Computed values

r2SCAN+rVV10 gives Ca₂La₂NSb₂ in I4/mmm an optical reflectivity R at 450 nm of 36 %, an optical reflectivity R at 550 nm of 35 %, an optical reflectivity R at 633 nm of 31 % and an optical reflectivity R at 650 nm of 30 %.
r2SCAN gives YPdAg2 in I4/mmm an optical reflectivity R at 450 nm of 45 %, an optical reflectivity R at 550 nm of 50 %, an optical reflectivity R at 633 nm of 52 % and an optical reflectivity R at 650 nm of 53 %.
r2SCAN predicts that BaPPd₂Sb in I4/mmm has an optical reflectivity R at 450 nm of 36 %, an optical reflectivity R at 550 nm of 39 %, an optical reflectivity R at 633 nm of 41 % and an optical reflectivity R at 650 nm of 42 %.
r2SCAN gives AsGeZr₄ in P4/mcc an optical reflectivity R at 450 nm of 49 %, an optical reflectivity R at 550 nm of 51 %, an optical reflectivity R at 633 nm of 54 % and an optical reflectivity R at 650 nm of 55 %.